Simulation summary

formula	symmetry	functional	remark	result
beta-tridymite SiO2	P63/mmc	SevenNet-l3i5 (machine-learned potential)	-	unit cell volume 207.5 Å³; number of atoms in the cell 12; volume per atom 17.29 Å³
Ba₃MgO₄	Amm2, no. 38	r²SCAN	-	unit cell volume 316.6 Å³; number of formula units Z 2
LaAgNiZn	R3m, no. 160	HSE12s	-	unit cell volume (hexagonal axes, 12 atoms) 248.5 Å³; volume per atom 20.71 Å³
Ta₅SbAs₃	Cm, no. 8	GGA-PBEsol	-	unit cell volume (Z = 2) 333.7 Å³
Mn6AlGe	P4/mmm	r²SCAN	-	unit cell volume (Z = 1) 108.6 Å³
BaY₂S₂	I4/mmm, no. 139	GGA-PBEsol	-	unit cell volume 278.0 Å³; number of formula units Z 2; volume per atom 27.80 Å³
BrF₃ (bromine trifluoride)	Cmc2₁, no. 36	rev-vdW-DF2	doubtful	unit cell volume 260.3 Å³; number of atoms in the cell 16
TaW₃SSe₇	Cm, no. 8	rev-vdW-DF2	-	unit cell volume 494.3 Å³; number of atoms in the cell 24
Ir₂Ni₄Ga₂C	P4/mmm, no. 123	MACE-MPA-0 (machine-learned potential)	-	unit cell volume (Z = 1) 108.1 Å³
Ca2YNbO6	P21/c	r²SCAN	-	unit cell volume 261.2 Å³; number of atoms in the cell 20; volume per atom 13.06 Å³
Mn₂Fe₃Pd₂	I4mm, no. 107	PET-OMat-S (machine-learned potential)	-	unit cell volume (Z = 2) 178.9 Å³
antiperovskite Ca₃SnO	-	r²SCAN	-	unit cell volume (Z = 1) 111.8 Å³
La₂Pd₁₁Ga₃Th₄O₁₀	Cmcm, no. 63	r²SCAN	-	unit cell volume 1888 Å³; number of formula units Z 4; volume per atom 15.73 Å³
Hg2SiTe4	I-42m	r2SCAN+rVV10	-	unit cell volume (14 atoms) 461.2 Å³
Cu₄Zr₂Se₃S₃	Cm, no. 8	r²SCAN	-	unit cell volume 483.9 Å³; number of formula units Z 2
AgBiI₄ (silver bismuth tetraiodide)	Imma, no. 74	r2SCAN+rVV10	-	unit cell volume (Z = 4) 912.0 Å³
Sr₂SnTe₂S₂	P2₁/m, no. 11	r2SCAN+rVV10	-	unit cell volume 422.7 Å³; number of atoms in the cell 14; volume per atom 30.19 Å³
ordered KCd₀.₅Zn₀.₅F₃	Fm3̄m, no. 225	HSE	-	unit cell volume 610.4 Å³; number of atoms in the cell 40
LiSrBi	Pnma, no. 62	r2SCAN+rVV10	-	unit cell volume 342.7 Å³; number of formula units Z 4; volume per atom 28.56 Å³
FeInO₄	P2₁/c, no. 14	GGA-PBEsol	-	unit cell volume (Z = 2) 129.0 Å³; volume per atom 10.75 Å³
CuCrO2	Cmcm	SOGGA	-	unit cell volume (Z = 4) 166.2 Å³
TaV4Si	Cmmm	GGA-PBEsol	-	unit cell volume 165.5 Å³; number of formula units Z 2; volume per atom 13.79 Å³
Ag6Ni2RhAu3	Cmmm	r²SCAN	-	unit cell volume (Z = 2) 381.6 Å³; volume per atom 15.90 Å³
Cu₂BiBr	P6̄m2, no. 187	GGA-PBE	-	unit cell volume (Z = 1) 85.23 Å³; volume per atom 21.31 Å³